With MACE-MPA-0 (machine-learned potential), we obtain for Co2NiP6Si3 (space group C2) a formation energy of -0.25 eV per atom.

With r2SCAN, we obtain for Cl7TlYbZn (space group P-1) a formation energy of -1.62 eV per atom.

Calculations on Al4Au2Sc3 (space group C2/m) with HSE06 yield a formation energy of -0.70 eV per atom.

With WC, we obtain for Cd8OS7 (space group P3m1) a formation energy of -0.69 eV per atom.

Calculations on LiPbUCl6 (space group P-31c) with r2SCAN+U yield a formation energy of -1.89 eV per atom.

With r2SCAN, we obtain for Ga4NbO16Ta3 (space group C2) a formation energy of -2.69 eV per atom.

Calculations on CuIn3Na4O8 (space group C2/m) with r2SCAN yield a formation energy of -1.65 eV per atom.

With r2SCAN, we obtain for AlCoMo (space group F-43m) a formation energy of -0.10 eV per atom.

With r2SCAN+rVV10, we obtain for Te4VZr2 (space group C2/m) a formation energy of -0.96 eV per atom.

With r2SCAN+rVV10, we obtain for AsBa3Pd6Sb2 (space group P-3m1) a formation energy of -0.77 eV per atom.

Calculations on PtRhRu2 (space group P4mm) with r2SCAN yield a formation energy of 0.00 eV per atom.

Calculations on CaNi4O8 (space group R-3m) with r2SCAN+U yield a formation energy of -1.27 eV per atom.

With r2SCAN, we obtain for FeGa2Rh3 (space group P-3m1) a formation energy of -0.61 eV per atom.

With r2SCAN, we obtain for CuTa (space group P4/nmm) a formation energy of 0.15 eV per atom.

With r2SCAN, we obtain for CdGeMn2O6 (space group R3) a formation energy of -1.86 eV per atom.

Calculations on NbS4V (space group Cmm2) with r2SCAN+rVV10 yield a formation energy of -1.13 eV per atom.

Calculations on TeY2Zn (space group Cmcm) with r2SCAN+rVV10 yield a formation energy of -0.98 eV per atom.

Calculations on Ba2KO5U (space group Immm) with r2SCAN+U yield a formation energy of -3.06 eV per atom.

Calculations on Cd2P4SiSn (space group I-42m) with MACE-MPA-0 (machine-learned potential) yield a formation energy of -0.15 eV per atom.

Calculations on Rh2AsO6 (space group Pnnm) with r2SCAN yield a formation energy of -1.05 eV per atom.

With r2SCAN, we obtain for B2Co5Hf (space group Immm) a formation energy of -0.24 eV per atom.

Calculations on C2F2NaO6Rb5 (space group Pm) with r2SCAN yield a formation energy of -2.10 eV per atom.

With r2SCAN, we obtain for Ga2Li3Pd4 (space group P-3m1) a formation energy of -0.64 eV per atom.

With LAK, we obtain for RuNiCu5Al (space group Pmm2) (remark: doubtful: it includes the strain energy of another functional's geometry) a formation energy of 0.02 eV per atom.